DFT results

Li2LaYS4 (I-4m2, no. 119) was studied in MACE-MPA-0 (machine-learned potential), where its volume of the conventional unit cell equals 355.3 Å³, its number of atoms in the cell equals 16 and its volume per atom equals 22.21 Å³. Within r2SCAN, TiMoSiGe (Pmm2, no. 25) is found to have a volume of the conventional unit cell (Z = 2) of 122.9 Å³ and a volume per atom of 15.37 Å³. Within r2SCAN, Mn2Fe2Rh5Hg3 (P4/mmm, no. 123) is found to have a volume of the conventional unit cell of 402.2 Å³ and a number of atoms in the cell of 24. Within r²SCAN+D4, Al3P2Bi (P-4m2) is found to have a volume of the conventional unit cell of 283.9 Å³ and a number of atoms in the cell of 12. Within r2SCAN, hexagonal tungsten disilicide (P6222, no. 180) is found to have a volume of the conventional unit cell (9 atoms) of 120.0 Å³. Within PBEsol, A15 Ta3Ge (Pm-3n, no. 223) is found to have a volume of the conventional unit cell (Z = 2) of 134.4 Å³. VAu2 (Immm, no. 71) was studied in PET-OMat-S (machine-learned potential) (remark: not the ground state; doubtful: it relaxed to a cell whose proportions differ from the given one's by over 8%), where its volume of the conventional unit cell equals 100.5 Å³ and its number of atoms in the cell equals 6. Zn5SSe2Te2 (I-4m2, no. 119) was studied in Stillinger-Weber (force field), where its volume of the conventional unit cell equals 490.8 Å³ and its number of formula units Z equals 2. Within r²SCAN+rVV10, NaSbO2 (Pca21) is found to have a volume of the conventional unit cell of 266.2 Å³ and a number of atoms in the cell of 16. Within HSE06, Sc2TaC2 (C2/c, no. 15) is found to have a volume of the conventional unit cell of 289.2 Å³, a number of atoms in the cell of 20 and a volume per atom of 14.46 Å³. Within r2SCAN, YSnSb4Te4 (R-3m) is found to have a volume of the conventional unit cell (hexagonal axes) of 2007 Å³ and a number of formula units Z of 6. RbNa3Mg4F12 (R32, no. 155) was studied in r2SCAN, where its volume of the conventional unit cell (hexagonal axes) equals 715.2 Å³ and its number of formula units Z equals 3. CdZn2Te3 (P31m, no. 157) was studied in r2SCAN, where its volume of the conventional unit cell equals 368.4 Å³, its number of atoms in the cell equals 12 and its volume per atom equals 30.70 Å³. Within r²SCAN+U, V6O11 (Cmcm, no. 63) is found to have a volume of the conventional unit cell of 746.0 Å³ and a number of formula units Z of 4. m-gallium telluride was studied in PBE, where its volume of the conventional unit cell equals 826.3 Å³ and its number of atoms in the cell equals 24. Within LDA, U3Si2C2 (I4/mmm, no. 139) is found to have a volume of the conventional unit cell (Z = 2) of 209.1 Å³. CuAuSn2 (P-3m1, no. 164) was studied in r2SCAN, where its volume of the conventional unit cell equals 82.64 Å³ and its number of formula units Z equals 1. Within PBE, MnZnTe2 (R-3m) is found to have a volume of the conventional unit cell (hexagonal axes, Z = 3) of 294.9 Å³ and a volume per atom of 24.58 Å³. strontium peroxide (SrO2) (Pa-3, no. 205) was studied in PBEsol, where its volume of the conventional unit cell (Z = 4) equals 188.2 Å³. Within PET-OMat-S (machine-learned potential), elpasolite Cs2NaScBr6 is found to have a volume of the conventional unit cell of 1432 Å³ and a number of atoms in the cell of 40. Within HSE06, Cu3Zn2SbO6 (C2/m, no. 12) is found to have a volume of the conventional unit cell (24 atoms) of 291.4 Å³. Within EAM (force field), Ta4W2Mo3 (P-3m1, no. 164) is found to have a volume of the conventional unit cell (9 atoms) of 149.9 Å³ and a volume per atom of 16.65 Å³. ZnPuO4 (Pnc2) was studied in r²SCAN+U, where its volume of the conventional unit cell (Z = 2) equals 153.6 Å³. C16H12Br2N4O (Fdd2, no. 43) was studied in r²SCAN+rVV10, where its volume of the conventional unit cell equals 2948 Å³, its number of formula units Z equals 8 and its volume per atom equals 10.53 Å³.